Calculated properties

## MnPt4Pd3 intermetallic (I4/mmm, tetragonal), neutral interstitial O (O_i), periodic cell with 32 atoms
HSE06 results
density of states within about 0.4 eV of the Fermi energy: 0.536 states/eV per atom
degree of spin polarisation around EF: -17.30 %
net μ_spin per cell: 25.01 μ_B
largest local magnetic moment (spin contribution): 4.365 μ_B

## rock-salt gadolinium phosphide
r2SCAN results
magnetic moment per atom: 0.0 Bohr magnetons per atom

## Co2CuAl2 (I4/mmm)
PBEsol results
a: 2.822 Å
unit cell dimension c: 14.88 Å

## V2Re (P-3m1)
PET-MAD-S 1.6 (machine-learned potential) results
volume: 14 Å3/atom

## turquoise (CuAl6(PO4)4(OH)8·4H2O)
r2SCAN results
modulus of rigidity: 61.2 GPa
modulus of elasticity: 148 GPa
Poisson's ratio: 0.21
theoretical density: 2.95 g/cm^3
bulk modulus B: 81.5 GPa
universal elastic anisotropy index: 0.48
observed: density = 2.927 g/cm³ (turquoise, triclinic)

## technetium nitride Tc4N (C2/m, monoclinic)
r2SCAN results
theoretical density: 10.70 g/cm^3
ΔE vs. competing phases: 135 meV atom⁻¹
cohesive energy per atom: 5.99 eV/atom
Fermi-level density of states: 0.73 per eV per atom

## AgAuO2 (P21/c), holes
r2SCAN with spin–orbit coupling results
remark: The undoped crystal's own electrons and holes change the coefficient by 10 μV/K or more up to 10¹⁹ per cm³ at 900 K, and the second set's often at heavier doping and lower temperature too. Those values, of which some even have their sign reversed, hang on the gap, and on giving electrons and holes the same relaxation time. r2SCAN usually makes a gap too narrow. HSE06 gives these bands a gap of 1.85 eV
Seebeck coefficient S at T = 900 K and doping concentration 1e+18 cm⁻³: -20 μV K⁻¹
Seebeck coefficient S at T = 900 K and doping concentration 1e+19 cm⁻³: 492 μV K⁻¹
Seebeck coefficient S at T = 900 K and doping concentration 1e+20 cm⁻³: 364 μV K⁻¹
Seebeck coefficient S at T = 900 K and doping concentration 1e+21 cm⁻³: 193 μV K⁻¹

## PSe2S3F (P1, triclinic)
rVV10 results
formation enthalpy: -0.4 eV/atom

## Cs2LiScCl6 (R-3m), Zr on Sc's site, site 3b at 0 0 0.5
DD-RSH-CAM results
remark: further charges may be stable
transition level ε(1+/0) measured from the VBM: 5.04 eV
transition level ε(1+/0) measured down from the CBM: 2.73 eV
transition level ε(0/1-) measured from the VBM: 7.28 eV
transition level ε(0/1-) measured down from the CBM: 0.49 eV

## Tb4Sb3 (I-43d)
r2SCAN+rVV10 results
electric field gradient (EFG) Vzz at antimony nuclei: 8.21 ×10²¹ V/m²
η of the EFG at Sb: 0.00
magnitude of CQ(Sb): 108 MHz
highest pure quadrupole resonance frequency of antimony: 32.3 MHz

## ZrNi6Sn intermetallic (P4/mmm, tetragonal)
r2SCAN results
formation enthalpy: -0.3 eV/atom

## CdAg2SiTeSe3 (Cm, monoclinic), missing Si atom (v_Si), in the growth environment that most promotes this defect
r2SCAN+rVV10 with HSE06 band edges results
formation energy (charge +2, Fermi level at VBM): 1.31 eV
formation energy (charge +1, Fermi level at VBM): 1.74 eV
formation energy (charge 0, Fermi level at VBM): 1.84 eV
formation energy (charge -3, Fermi level at VBM): 4.93 eV

## Cs2AuCuTe2 (C2/m)
LDA results
formation enthalpy: -0.5 eV/atom

## Ba3Mo2O18P4 (P-1, triclinic)
HSE06 results
calculated band gap: 2.8 eV

## erbium gold antimonide Er3Au3Sb4 (I-43d, cubic), T/K = 300
r2SCAN results
median phonon group velocity (heat-carrying modes): 1.8 km s⁻¹

## NiSe2 (P-3m1)
r2SCAN+rVV10 results
spectral extent of optical hyperbolicity: 0.00 eV
average interband dielectric loss factor ε″ over the 800–2500 nm band: 35